Simulation summary

α-CF4, P = 4 GPa | HSE06+D3 | effective mass of electrons: 0.63 m₀
Pd5Cu6Au (space group Immm) | r²SCAN | theoretical E_gap: 0.00 eV
DyMgIn (space group P-62m) | r²SCAN | nearest-neighbour Mg–In distance: 2.91 angstrom | nearest-neighbour Dy–In distance: 3.22 angstrom
Hf2Ni2Sn (space group P4/mbm) | r²SCAN (remark: metallic, and in good metals electrons carry most of the heat) | ratio of bulk modulus to shear modulus: 2.08 | compressional wave velocity: 4.63 km/s | speed of sound (transverse waves): 2.51 km/s | average sound velocity: 2.80 km/s | Debye characteristic temperature: 326 K | glass limit of κ_lat: 0.82 W/m·K
NaNdS2 (space group R-3m), temperature: 600 K | r²SCAN | cutoff frequency for 50% of the phonon heat transport: 65 cm⁻¹ | cutoff frequency for 90% of the phonon heat transport: 115 cm⁻¹
amorphous Si54Al28Ge18 oxide | r2SCAN+rVV10 (remark: a learned potential made the glass) | κ_min (Cahill-Pohl, 300 K): 1.0 W/m·K | Cahill-Pohl minimum thermal conductivity at high temperature: 1.2 W/m·K | longitudinal sound velocity v_l: 5.60 km/s | shear wave velocity: 3.25 km/s
Cs2KMg2H7 (space group I4/mmm) | r2SCAN shifted to the HSE06 gap | RI at 589 nm (polarization ⊥ c): 1.88 | index of refraction for c-polarized light (589 nm): 1.86
RbHgF4 (space group C2/c) | r²SCAN | effective mass of electrons: 40.00 m₀